First-principles data

PtSnSe4 (C2/m, no. 12) by r²SCAN + SOC (remark: The undoped crystal's own electrons and holes change the coefficient by 10 μV/K or more up to 10¹⁹ per cm³ at 900 K, and the second set's often at heavier doping and lower temperature too. Those values hang on the gap, and on giving electrons and holes the same relaxation time. r2SCAN usually makes a gap too narrow. HSE06 gives these bands a gap of 0.99 eV) => undoped thermopower at 600 K with ∇T along the direction of best electrical conduction 362 uV/K, undoped thermopower at 900 K with ∇T along the direction of best electrical conduction 253 uV/K, Seebeck coefficient S of the undoped material at 600 K along the axis of second-highest conductivity -393 uV/K, Seebeck coefficient S of the undoped material at 900 K along the axis of second-highest conductivity -216 uV/K, intrinsic thermopower along the third most conductive direction at 600 K 21 uV/K, intrinsic thermopower along the third most conductive direction at 900 K 34 uV/K
SrMg2BiSb (P3m1) by HSE06 + SOC => Seebeck coefficient S of the undoped material at 600 K -104 uV/K, Seebeck coefficient S of the undoped material at 900 K -105 uV/K
BaAuSb (P63/mmc, no. 194) by r²SCAN + SOC (remark: The undoped crystal's own electrons and holes change the coefficient by 10 μV/K or more up to 10²⁰ per cm³ at 300 K, up to 10²⁰ at 600 K and up to 10²⁰ at 900 K, and the second set's often at heavier doping and lower temperature too. Those values, of which some even have their sign reversed, hang on the overlap, and on giving electrons and holes the same relaxation time. r2SCAN can close a real gap) => Seebeck coefficient S of the undoped material at 300 K 16 uV/K, Seebeck coefficient S of the undoped material at 600 K -7 uV/K, Seebeck coefficient S of the undoped material at 900 K -21 uV/K
NbRuP (Pnma) by HSE06 + SOC => intrinsic Seebeck coefficient along the a axis at 300 K -16 uV/K, intrinsic Seebeck coefficient along the a axis at 600 K -25 uV/K, intrinsic Seebeck coefficient along the a axis at 900 K -26 uV/K, Seebeck coefficient Sb of the undoped material at 300 K 0 uV/K, Seebeck coefficient Sb of the undoped material at 600 K -1 uV/K, Seebeck coefficient Sb of the undoped material at 900 K -2 uV/K
BaCaTe4 (P4/nbm, no. 125) by HSE06 + SOC => Seebeck coefficient S of the undoped material at 600 K 34 uV/K, Seebeck coefficient S of the undoped material at 900 K 10 uV/K
Sr2Sn (Pnma, no. 62) by HSE06 + SOC => Seebeck coefficient S of the undoped material at 300 K -235 uV/K, Seebeck coefficient S of the undoped material at 600 K -195 uV/K, Seebeck coefficient S of the undoped material at 900 K -204 uV/K
α-Nb2C (Pnma, no. 62) by r²SCAN + SOC (remark: The undoped crystal's own electrons and holes change the coefficient by 10 μV/K or more up to 10²¹ per cm³ at 300 K, up to 10²¹ at 600 K and up to 10²¹ at 900 K, and the second set's often at heavier doping and lower temperature too. Those values, of which some even have their sign reversed, hang on the overlap, and on giving electrons and holes the same relaxation time. r2SCAN can close a real gap) => intrinsic Scc(300 K) -29 uV/K, intrinsic Scc(600 K) -48 uV/K, intrinsic Scc(900 K) -51 uV/K
HfGeTe (P4/nmm, no. 129) by HSE06 + SOC => intrinsic Seebeck coefficient along the a axis at 300 K -2 uV/K, intrinsic Seebeck coefficient along the a axis at 900 K 0 uV/K, intrinsic Scc(600 K) -20 uV/K, intrinsic Scc(900 K) -26 uV/K
beta-SnSe by HSE06 + SOC => intrinsic Seebeck coefficient along the a axis at 300 K 775 uV/K, intrinsic Seebeck coefficient along the a axis at 600 K 471 uV/K, intrinsic Seebeck coefficient along the a axis at 900 K 341 uV/K, Seebeck coefficient Sb of the undoped material at 300 K -714 uV/K, Seebeck coefficient Sb of the undoped material at 600 K -471 uV/K, Seebeck coefficient Sb of the undoped material at 900 K -388 uV/K
TaS5 (P21/m, no. 11) by HSE06 + SOC => undoped thermopower at 300 K with ∇T along the direction of best electrical conduction -8 uV/K, undoped thermopower at 600 K with ∇T along the direction of best electrical conduction -14 uV/K, undoped thermopower at 900 K with ∇T along the direction of best electrical conduction -18 uV/K
WMo2Se2S4 (P3m1, no. 156) by r²SCAN + SOC (remark: The undoped crystal's own electrons and holes change the coefficient by 10 μV/K or more up to 10¹⁹ per cm³ at 900 K, and the second set's often at heavier doping and lower temperature too. Those values hang on the gap, and on giving electrons and holes the same relaxation time. r2SCAN usually makes a gap too narrow. HSE06 gives these bands a gap of 1.08 eV) => Seebeck coefficient S of the undoped material at 600 K -177 uV/K, Seebeck coefficient S of the undoped material at 900 K -119 uV/K
Ga8As7P (F-43m, no. 216) by HSE06 + SOC => Seebeck coefficient S of the undoped material at 900 K -457 uV/K
Ba4P2O (Cmce, no. 64) by HSE06 + SOC => intrinsic Seebeck coefficient along the a axis at 900 K -596 uV/K, intrinsic Scc(900 K) -578 uV/K
Sr2SnTe3 (Immm, no. 71) by r²SCAN + SOC (remark: The undoped crystal's own electrons and holes change the coefficient by 10 μV/K or more up to 10¹⁸ per cm³ at 900 K, and the second set's often at heavier doping and lower temperature too. Those values hang on the gap, and on giving electrons and holes the same relaxation time. r2SCAN usually makes a gap too narrow. HSE06 gives these bands a gap of 1.56 eV) => Seebeck coefficient S of the undoped material at 900 K -358 uV/K
Ba3SrN2F2 (Cm, no. 8) by r²SCAN + SOC (remark: The undoped crystal's own electrons and holes change the coefficient by 10 μV/K or more up to 10¹⁸ per cm³ at 900 K, and the second set's often at heavier doping and lower temperature too. Those values hang on the gap, and on giving electrons and holes the same relaxation time. r2SCAN usually makes a gap too narrow. HSE06 gives these bands a gap of 2.14 eV; The holes are so heavy that they may hop rather than move in bands, which the calculation assumes) => undoped thermopower at 900 K with ∇T along the direction of best electrical conduction -780 uV/K, Seebeck coefficient S of the undoped material at 900 K along the axis of second-highest conductivity -802 uV/K, intrinsic thermopower along the third most conductive direction at 900 K -823 uV/K
Ca2Sb (I4/mmm, no. 139) by HSE06 + SOC => intrinsic Seebeck coefficient along the a axis at 300 K -289 uV/K, intrinsic Seebeck coefficient along the a axis at 600 K -239 uV/K, intrinsic Seebeck coefficient along the a axis at 900 K -209 uV/K, intrinsic Scc(300 K) 346 uV/K, intrinsic Scc(600 K) 230 uV/K, intrinsic Scc(900 K) 93 uV/K
antifluorite Mg2C by HSE06 + SOC => Seebeck coefficient S of the undoped material at 900 K -396 uV/K
monoclinic GaTe (C2/m) by HSE06 + SOC => Seebeck coefficient S of the undoped material at 900 K -240 uV/K
Sr2Zn2O2TeSe (P3m1) by r²SCAN + SOC => Seebeck coefficient S of the undoped material at 600 K -245 uV/K, Seebeck coefficient S of the undoped material at 900 K -207 uV/K
BaCu2SiS4 (I222, no. 23) by r²SCAN + SOC => intrinsic Seebeck coefficient along the a axis at 900 K -370 uV/K, Seebeck coefficient Sb of the undoped material at 900 K 133 uV/K, intrinsic Scc(900 K) -324 uV/K
MgSb2Te4 (R-3m, no. 166) by r²SCAN + SOC (remark: The undoped crystal's own electrons and holes change the coefficient by 10 μV/K or more up to 10¹⁸ per cm³ at 600 K and up to 10¹⁹ at 900 K, and the second set's often at heavier doping and lower temperature too. Those values, of which some even have their sign reversed, hang on the gap, and on giving electrons and holes the same relaxation time. r2SCAN usually makes a gap too narrow. HSE06 gives these bands a gap of 0.48 eV) => intrinsic Seebeck coefficient along the a axis at 300 K -287 uV/K, intrinsic Seebeck coefficient along the a axis at 600 K -167 uV/K, intrinsic Seebeck coefficient along the a axis at 900 K -140 uV/K, intrinsic Scc(300 K) 313 uV/K, intrinsic Scc(900 K) -165 uV/K
C15 Laves phase BaPd2 (Fd-3m, no. 227) by r²SCAN + SOC (remark: The undoped crystal's own electrons and holes change the coefficient by 10 μV/K or more up to 10²⁰ per cm³ at 300 K, up to 10²⁰ at 600 K and up to 10²¹ at 900 K, and the second set's often at heavier doping and lower temperature too. Those values, of which some even have their sign reversed, hang on the overlap, and on giving electrons and holes the same relaxation time. HSE06 gives these bands no gap) => Seebeck coefficient S of the undoped material at 300 K -28 uV/K, Seebeck coefficient S of the undoped material at 600 K -43 uV/K, Seebeck coefficient S of the undoped material at 900 K -47 uV/K
tetragonal In2S3 by r²SCAN + SOC => intrinsic Seebeck coefficient along the a axis at 900 K -624 uV/K, intrinsic Scc(900 K) -784 uV/K
TaCoSi (Pnma, no. 62) by HSE06 + SOC => intrinsic Seebeck coefficient along the a axis at 300 K 14 uV/K, intrinsic Seebeck coefficient along the a axis at 600 K 10 uV/K, intrinsic Seebeck coefficient along the a axis at 900 K -2 uV/K, Seebeck coefficient Sb of the undoped material at 300 K 8 uV/K, Seebeck coefficient Sb of the undoped material at 600 K 0 uV/K, Seebeck coefficient Sb of the undoped material at 900 K -7 uV/K